| Crystal | Symmetry | System | Method | Remark | Result |
|---|---|---|---|---|---|
| rock-salt TiC | Fm-3m | +1.5% uniaxial strain along [110], other dimensions held | HSE | - | lowest optical phonon at the zone centre (negative if imaginary) 500.2 cm⁻¹ |
| tetragonal Li₃NbO₄ (lithium orthoniobate) | I4/mmm | at 6 GPa | GGA-PBEsol | - | lowest optical phonon at the zone centre (negative if imaginary) 17.31 cm⁻¹ |
| orthorhombic MgAl | Pmma | spin-orbit: if heavy | r²SCAN with the coupling to phonons | - | Sommerfeld coefficient γ in r2SCAN, with any correction for spin-orbit coupling 2.40 mJ/(mol K²) |
| triclinic BiCuO(AsO₄) | P1̄ | - | HSE | - | sizes of the largest moments within atomic spheres (Cu) 0.77 μB |
| tetragonal Sr₂Pd₃CuGe₄ | P4̄m2 | - | r²SCAN | - | resistivity rise at 300 K 0.35 % per K; resistivity at 77 K 6.9 μΩ cm; resistivity of 8nm wire along best of three axes at 300 K 47 μΩ cm; current weighted mean free path at 300 K 4.3 nm; Drude lifetime at 300 K 6.0 fs; electronic thermal conductivity by Wiedemann Franz at 300 K 21 W/(m K) |
| cubic Ba₆Mg₂₃ | Fm3̄m | - | r²SCAN | - | field gradient Vzz (Ba) 8.21 ×10²¹ V/m²; field gradient's asymmetry (Ba) 0.00; quadrupole coupling size (Ba) 46.8 MHz; highest NQR line (Ba) 23.4 MHz |
| cubic Cs₂KTlCl₆ | Fm3̄m | - | r²SCAN+rVV10 | - | highest NQR line (Cl) 11.8 MHz |
| triclinic Ga₆Al₂N₃As₅ | P1 | neutral As self-interstitial, pure-element reservoirs, 32-atom supercell | HSE | doubtful: it includes the strain energy of another functional's geometry | formation energy 2.55 eV |
| trigonal TiTa₃C₂As₂ | P3m1 | - | r²SCAN | - | mean Bader basin volume (Ti) 9.1 Å³; mean Bader basin volume (Ta) 12.4 Å³; mean Bader basin volume (C) 12.3 Å³; mean Bader basin volume (As) 20.3 Å³ |
| InBi (001)/ZnSiN₂ (100) | - | - | r²SCAN+rVV10 | - | shortest distance across 2.37 Å; interface dipole -0.58 eV |
| orthorhombic La₂InBi₅ | Cmmm | - | r²SCAN+rVV10 | - | states at the Fermi level 0.53 per eV per atom |
| trigonal Ti₃VGa₂N₂ | P3m1 | - | r²SCAN | - | largest atomic moment 0.85 μB; magnetisation 0.00 T; size of the spin polarisation at Fermi level 0.00 %; lead of parallel spins over the best other order -44 meV per magnetic atom |